With r2SCAN+rVV10, we obtain for monoclinic BiCuVO6 [Pc, No. 7] a total spin moment of 0.00 μB/formula unit.
With DFT-r2SCAN, we obtain for cubic Sc3CBi [Pm-3m, No. 221] a total spin moment of 0.00 μB/formula unit.
With DFT-r2SCAN, we obtain for scheelite-type rubidium periodate a total spin moment of 0.00 μB/formula unit.
Calculations on monoclinic Cr3F8 [Pm, No. 6] with r2SCAN+U yield a total spin moment of 0.00 μB/formula unit.
With DFT-r2SCAN, we obtain for tetragonal Ti2Fe2RhPdAl2 [P-4m2, No. 115] (remark: doubtful; another spin order may be lower) a total spin moment of 1.00 μB/formula unit.
Calculations on hexagonal Ni2Co3Pd [P-6m2, No. 187] with optB88-vdW (remark: another spin order may be lower) yield a total spin moment of 6.75 μB/formula unit.
Calculations on Ti2Nb2Re2HgBi [Cmcm] with DFT-r2SCAN yield a total spin moment of 0.00 μB/formula unit.
With PBEsol+U, we obtain for monoclinic potassium tetrafluoromanganate(III) [P21/c, No. 14] a total spin moment of 4.00 μB/formula unit.